DFT results

At the DFT (r2SCAN) level, Mg3Al2S6 (R3) shows a Debye temperature derived from elastic moduli of 368.7 K.
At the r2SCAN+rVV10 level, AlB2-type TaB2 (P6/mmm) shows a Debye temperature derived from elastic moduli of 651.2 K. As measured, TaB2 (P6/mmm) has a Debye temperature of 452 K (calorimetric, low-temperature heat capacity).